DFT results

Fr2LiH3 (Cmcm) by r²SCAN+rVV10 => ΔE(VB1–VB2) 0.00 eV
KTlZnBr4 (P21/m) by r²SCAN+rVV10 => ΔE(VB1–VB2) 0.00 eV
orthorhombic Ca2SiSe4 (No. 62) by r²SCAN+rVV10 => ΔE(VB1–VB2) 0.00 eV
Cs4HCl2F (P2/m) by r²SCAN+rVV10 => ΔE(VB1–VB2) 1.96 eV
Ba5(AsO4)3Cl (P63/m) by r2SCAN meta-GGA => ΔE(VB1–VB2) 0.00 eV
albite (NaAlSi3O8) by r2SCAN meta-GGA => ΔE(VB1–VB2) 0.00 eV
Mg4Nb2O9 (P-3c1) by r2SCAN meta-GGA => ΔE(VB1–VB2) 0.00 eV
lead-zinc melilite (Pb2ZnSi2O7) by r2SCAN meta-GGA => ΔE(VB1–VB2) 0.12 eV
monoclinic RbTlS5 (No. 8) by r²SCAN+rVV10 => ΔE(VB1–VB2) 0.38 eV
tetragonal NaCaScF6 (No. 102) by r2SCAN meta-GGA => ΔE(VB1–VB2) 0.00 eV
tetragonal Sr3Cu2Sc2O5S2 (No. 139) by r2SCAN meta-GGA => ΔE(VB1–VB2) 0.00 eV
AcAl3(BO3)4 (R32) by r2SCAN meta-GGA => ΔE(VB1–VB2) 0.38 eV
monoclinic FrTaCl6 (No. 15) by r²SCAN+rVV10 => ΔE(VB1–VB2) 0.00 eV
CaPbTeO6 (P312) by r2SCAN meta-GGA => ΔE(VB1–VB2) 0.07 eV
orthorhombic RbCeCuSe3 (No. 63) by r²SCAN+rVV10 => ΔE(VB1–VB2) 0.00 eV
orthorhombic PbGaO(BO3) (No. 62) by r2SCAN meta-GGA => ΔE(VB1–VB2) 0.25 eV